SCAN+rVV10 predicts that Cl1 Li2 Na1 Se1 [I4mm] has an effective mass of electrons of 0.43 mₑ.

r2SCAN+rVV10 gives C5H5NOS [Pna21] an effective mass of electrons of 8.60 mₑ.

r2SCAN+rVV10 gives niobium oxytrifluoride [Immm] an effective mass of electrons of 0.55 mₑ.

HLE16 gives Li2 Pb1 S2 Se2 Sn1 [P4̄2₁m] an effective mass of electrons of 3.17 mₑ.

PBEsol+D3 predicts that Ag1 Al2 Au1 O4 [P6̄m2] has an effective mass of electrons of 0.52 mₑ.

LDA (VWN) gives ScInO3 [P63/mmc] an effective mass of electrons of 0.29 mₑ.

PBEsol predicts that Cd4 Mg2 S1 Se1 Te4 [Cm] has an effective mass of electrons of 0.10 mₑ.

r2SCAN+U predicts that Fe1 O24 P6 Sb3 [R3] has an effective mass of electrons of 18.00 mₑ.

vdW-DF-C09 predicts that C₁₀H₈Br₂Cl₂N₂Pd [P1̄] (at 0.5 gigapascals) (remark: doubtful) has an effective mass of electrons of 7.09 mₑ.

r2SCAN+rVV10 gives Cs3 Pa1 Te4 [Cmmm] an effective mass of electrons of 7.50 mₑ.

r2SCAN predicts that Ca₃Ga₂Si₃O₁₂ garnet has an effective mass of electrons of 0.45 mₑ.

r2SCAN gives F8 Ge1 H2 K1 [P1̄] an effective mass of electrons of 19.00 mₑ.

r2SCAN+rVV10 predicts that C₈H₈N₂O₄S₂ [P2₁/c] has an effective mass of electrons of 2.10 mₑ.

PBEsol predicts that Mg3 S1 Se1 Te2 Zn1 [Pmm2] (1:1 superlattice) has an effective mass of electrons of 0.19 mₑ.

r2SCAN predicts that As2 O6 Pb1 [P6₃/mcm] has an effective mass of electrons of 0.39 mₑ.

r2SCAN predicts that Fr2PtH4 [I4/mmm] has an effective mass of electrons of 0.51 mₑ.

PBEsol predicts that 8H-silicon carbide (-1.6% equibiaxial strain in (112̄0)) has an effective mass of electrons of 0.37 mₑ. Experimentally, unstrained SiC (α, wurtzite, P63mc) has an electron mass of 0.6 m_e.

r2SCAN predicts that Al5 As4 In1 P2 [P3m1] (-1% equibiaxial strain in (0001)) has an effective mass of electrons of 0.34 mₑ.

r2SCAN+rVV10+SOC gives Mg1 Sc2 Te4 [R3̄m] an effective mass of electrons of 0.59 mₑ.

PBEsol predicts that Ti2Fe3Sb2 [R3m] (remark: doubtful) has an effective mass of electrons of 2.95 mₑ.

r2SCAN+rVV10 gives Cl6 Na1 Os1 [P4₂/m] an effective mass of electrons of 7.70 mₑ.

r2SCAN+rVV10 gives Br2 Cl1 Pb1 Rb1 [I4/mcm] an effective mass of electrons of 0.34 mₑ.

r2SCAN+rVV10 gives Cl2 Ge1 Y2 [R3̄m] an effective mass of electrons of 0.36 mₑ.

r2SCAN+U predicts that Sr2GaWO6 [P21/c] has an effective mass of electrons of 1.80 mₑ.